DFT results

Task: estimate the r2SCAN+rVV10 result for amorphous Si:H (36 at.% H, ρ = 2.053 g/cm³) (remark: a learned potential made the glass).
Answer: Young's modulus 73.548 GPa, mean coordination 4.000, mean bond length 2.333 Å, formation energy 0.199 eV/atom and pressure 3.217 GPa

Q: What does r2SCAN+rVV10 give for amorphous B₃C₂ (ρ = 1.971 g/cm³) (remark: a learned potential made the glass)?
A: The Young's modulus is 207.758 GPa, the mean coordination is 4.057, the mean bond length is 1.654 Å, the formation energy is 0.385 eV/atom and the pressure is -5.522 GPa.